Calculated properties

Q: What does r2SCAN+rVV10 give for SrCeAg2Br8 (P-1, triclinic)?
A: The cell volume per atom is 31.8 Å3/atom.

Q: What does r2SCAN+U give for MnTaO5 (Pnma)?
A: The cell volume per atom is 15.9 Å3/atom.

Q: What does DFT (r2SCAN) give for TiGaH6 (R-3m, rhombohedral)?
A: The cell volume per atom is 6.5 Å3/atom.

Task: estimate the DFT (PBEsol) result for ScNi2Pd4 (Cmmm, orthorhombic).
Answer: cell volume per atom 13.8 Å3/atom

Q: What does r2SCAN+rVV10 give for MoGeO2 (R-3m, rhombohedral)?
A: The cell volume per atom is 11.6 Å3/atom.

Task: estimate the EAM (force field) result for Co3Cu2Al (C2/m) (remark: doubtful: it relaxed to a cell whose proportions differ from the given one's by over 8%).
Answer: cell volume per atom 12.1 Å3/atom

Task: estimate the r2SCAN+U result for Sr2ScUO6 (P21/c, monoclinic).
Answer: cell volume per atom 14.3 Å3/atom

Q: What does r2SCAN+rVV10 give for Cs6HCl2F3 (C2/m)?
A: The cell volume per atom is 31.8 Å3/atom.

Q: What does DFT (r2SCAN) give for V2W3Cr (Cmmm, orthorhombic)?
A: The cell volume per atom is 14.2 Å3/atom.

Task: estimate the vdW-DF3-opt2 result for C2H6Mg (P21/c, monoclinic).
Answer: cell volume per atom 8.4 Å3/atom

Q: What does DFT (r2SCAN) give for Sc2IrO5 (Cc, monoclinic)?
A: The cell volume per atom is 11.5 Å3/atom.

Task: estimate the DFT (PBEsol) result for CdSiPBi (I212121, orthorhombic).
Answer: cell volume per atom 26.2 Å3/atom

Task: estimate the r2SCAN+rVV10 result for La6Co2Rh (P-31m, trigonal).
Answer: cell volume per atom 31.3 Å3/atom

Task: estimate the DFT (PBEsol) result for WIrCo2 (Cmcm, orthorhombic) (-1.6% isotropic strain within the (010) plane).
Answer: cell volume per atom 12.0 Å3/atom

Task: estimate the DFT (r2SCAN) result for TiNb2AlC3 (R3m, rhombohedral).
Answer: cell volume per atom 11.9 Å3/atom

Task: estimate the r2SCAN+rVV10 result for KVMoO6 (Cm, monoclinic).
Answer: cell volume per atom 12.8 Å3/atom

Task: estimate the MACE-MPA-0+D3(BJ) (machine-learned potential) result for KAlTe2 (P42/m, tetragonal) (+3% isotropic strain within the (001) plane).
Answer: cell volume per atom 47.6 Å3/atom

Q: What does hybrid DFT (HSE06) give for Ca2MoSeO8 (I-4)?
A: The cell volume per atom is 12.8 Å3/atom.

Task: estimate the DFT (r2SCAN) result for CdPbSn2Te4 (P2/m, monoclinic).
Answer: cell volume per atom 31.9 Å3/atom

Q: What does r2SCAN+rVV10 give for C8H20CdI4N2 (P2/c, monoclinic)?
A: The cell volume per atom is 12.7 Å3/atom.

Task: estimate the DFT (r2SCAN) result for TiVMoN3 (P21/m, monoclinic).
Answer: cell volume per atom 9.3 Å3/atom

Task: estimate the DFT (r2SCAN) result for PtCu (C2) (-1.2% biaxial strain in the (100) plane).
Answer: cell volume per atom 13.4 Å3/atom

Q: What does HSE06+D3 give for SnGeS2Se2 (C2/m)?
A: The cell volume per atom is 23.7 Å3/atom.

Task: estimate the r2SCAN+U result for a randomly substituted solid solution of NiW0.375Mo0.625O4 (P2/c, monoclinic).
Answer: cell volume per atom 10.7 Å3/atom